Simulation summary

| Crystal | Space group | Method | Unit cell volume (Z = 1) [Å³] | Volume per atom [Å³] |
|---|---|---|---|---|
| V3Fe4Ga | Pmmm | rVV10 | 95.76 | 11.97 |